Task: estimate the Boltzmann equation in the hybrid HSE06 result for MgGeAs2 (Pna2_1) (temperature: 300).
Answer: mean lattice thermal conductivity in HSE06 at 300 K 11.7 W/(m K), lattice thermal conductivity in its worst direction at 300 K by the Boltzmann equation in HSE06 11.40 W/(m K), ratio of the best direction's lattice thermal conductivity to the worst's at 300 K by the Boltzmann equation in HSE06 1.06, mean width of the phonons, as a share of their frequency, at 300 K by the Boltzmann equation in HSE06 0.65 % and share of the lattice thermal conductivity that is tunnelling between modes at 300 K by the Boltzmann equation in HSE06 1.05 %